First-principles data

Within r2SCAN+rVV10, Sc$_2$ZrSb$_3$ (space group I4/mmm) is found to have a R at λ = 450 nm of 45 %, a R at λ = 550 nm of 44 %, a R at λ = 633 nm of 42 % and a R at λ = 650 nm of 42 %.

ScNb$_3$Sn$_2$C$_2$ (space group P3m1) was studied in DFT-r2SCAN, where its R at λ = 450 nm equals 46 %, its R at λ = 550 nm equals 49 %, its R at λ = 633 nm equals 51 % and its R at λ = 650 nm equals 51 %.

Within DFT-r2SCAN, Zr$_{10}$CuSn$_7$ (space group P-31m) is found to have a R at λ = 450 nm of 45 %, a R at λ = 550 nm of 48 %, a R at λ = 633 nm of 48 % and a R at λ = 650 nm of 49 %.

Within DFT-r2SCAN, La2Pd2Ga (space group P4/mbm) is found to have a R at λ = 450 nm of 45 %, a R at λ = 550 nm of 49 %, a R at λ = 633 nm of 54 % and a R at λ = 650 nm of 55 %.

Sr2Ag3In4Ge (space group P-4m2) was studied in DFT-r2SCAN, where its R at λ = 450 nm equals 52 %, its R at λ = 550 nm equals 56 %, its R at λ = 633 nm equals 64 % and its R at λ = 650 nm equals 64 %.

Within DFT-r2SCAN, LaY$_2$InC (space group P4/mmm) is found to have a R at λ = 450 nm of 52 %, a R at λ = 550 nm of 47 %, a R at λ = 633 nm of 48 % and a R at λ = 650 nm of 49 %.

SmZn$_3$ (space group Pnma) was studied in DFT-r2SCAN, where its R at λ = 450 nm equals 54 %, its R at λ = 550 nm equals 54 %, its R at λ = 633 nm equals 55 % and its R at λ = 650 nm equals 55 %.

B$_6$C (space group R-3m) was studied in DFT-r2SCAN, where its R at λ = 450 nm equals 36 %, its R at λ = 550 nm equals 38 %, its R at λ = 633 nm equals 30 % and its R at λ = 650 nm equals 30 %.

PdAuZn$_5$ (space group P4/mmm) was studied in DFT-r2SCAN, where its R at λ = 450 nm equals 66 %, its R at λ = 550 nm equals 76 %, its R at λ = 633 nm equals 78 % and its R at λ = 650 nm equals 79 %.

Within DFT-r2SCAN, CeIrH3 (space group Cmcm) is found to have a R at λ = 450 nm of 35 %, a R at λ = 550 nm of 41 %, a R at λ = 633 nm of 49 % and a R at λ = 650 nm of 50 %.

LaCuAl$_{11}$ (space group C2/m) was studied in DFT-r2SCAN, where its R at λ = 450 nm equals 78 %, its R at λ = 550 nm equals 81 %, its R at λ = 633 nm equals 81 % and its R at λ = 650 nm equals 81 %.

Within DFT-r2SCAN, VMoC (space group P3m1) is found to have a R at λ = 450 nm of 56 %, a R at λ = 550 nm of 54 %, a R at λ = 633 nm of 53 % and a R at λ = 650 nm of 54 %.

AgPdS4 (space group P2/c) was studied in DFT-r2SCAN, where its R at λ = 450 nm equals 26 %, its R at λ = 550 nm equals 33 %, its R at λ = 633 nm equals 33 % and its R at λ = 650 nm equals 34 %.

Within DFT-r2SCAN, Mg$_6$ZnIn (space group P-6m2) is found to have a R at λ = 450 nm of 86 %, a R at λ = 550 nm of 84 %, a R at λ = 633 nm of 84 % and a R at λ = 650 nm of 84 %.

LaCu$_5$P$_3$ (space group Cmcm) was studied in DFT-r2SCAN, where its R at λ = 450 nm equals 48 %, its R at λ = 550 nm equals 53 %, its R at λ = 633 nm equals 46 % and its R at λ = 650 nm equals 45 %.

Within DFT-r2SCAN, Sc$_3$ZrC$_2$Se$_2$ (space group P3m1) is found to have a R at λ = 450 nm of 38 %, a R at λ = 550 nm of 40 %, a R at λ = 633 nm of 42 % and a R at λ = 650 nm of 41 %.

Ti$_4$MoSe$_4$ (space group I4/m) was studied in DFT-r2SCAN, where its R at λ = 450 nm equals 43 %, its R at λ = 550 nm equals 52 %, its R at λ = 633 nm equals 52 % and its R at λ = 650 nm equals 52 %.

Within DFT-r2SCAN, YbPdCu$_4$ (space group F-43m) is found to have a R at λ = 450 nm of 51 %, a R at λ = 550 nm of 58 %, a R at λ = 633 nm of 59 % and a R at λ = 650 nm of 61 %.

Within DFT-r2SCAN, Mg2GaBi (space group P4/mmm) is found to have a R at λ = 450 nm of 72 %, a R at λ = 550 nm of 65 %, a R at λ = 633 nm of 62 % and a R at λ = 650 nm of 64 %.

Within DFT-r2SCAN, Mn$_3$Co$_8$Si$_5$ (space group Pm-3m) is found to have a R at λ = 450 nm of 45 %, a R at λ = 550 nm of 39 %, a R at λ = 633 nm of 42 % and a R at λ = 650 nm of 41 %.

BaCuP$_2$ (space group P2/m) was studied in DFT-r2SCAN, where its R at λ = 450 nm equals 32 %, its R at λ = 550 nm equals 30 %, its R at λ = 633 nm equals 32 % and its R at λ = 650 nm equals 32 %.

LaNi$_3$Ir$_2$ (space group Cmmm) was studied in DFT-r2SCAN, where its R at λ = 450 nm equals 60 %, its R at λ = 550 nm equals 66 %, its R at λ = 633 nm equals 66 % and its R at λ = 650 nm equals 66 %.

Within DFT-r2SCAN, Ti3NbSn2 (space group Cmmm) is found to have a R at λ = 450 nm of 48 %, a R at λ = 550 nm of 54 %, a R at λ = 633 nm of 56 % and a R at λ = 650 nm of 57 %.

Within DFT-r2SCAN, La$_3$Rh$_7$Cu$_2$ (space group R-3m) is found to have a R at λ = 450 nm of 56 %, a R at λ = 550 nm of 59 %, a R at λ = 633 nm of 63 % and a R at λ = 650 nm of 63 %.